[r2SCAN+rVV10] PbSe3 in #11: CB effective mass m_n* within the layers = 0.34 m₀, electron effective mass for density of states calculations = 0.52 m₀, electron effective density of states (Nc) at room temperature = 9.5e+18 per cm³, energy difference between the first and second conduction bands = 0.44 eV, hole effective mass m_h* = 0.26 m₀, in-plane hole effective mass = 0.21 m₀
[r2SCAN+rVV10] C6H16Br4Cu2N2 in #14: CB effective mass m_n* within the layers = 0.67 m₀, electron effective mass for density of states calculations = 0.77 m₀, electron effective density of states (Nc) at room temperature = 1.7e+19 per cm³, energy difference between the first and second conduction bands = 0.58 eV, hole effective mass m_h* = 11 m₀, in-plane hole effective mass = 7.6 m₀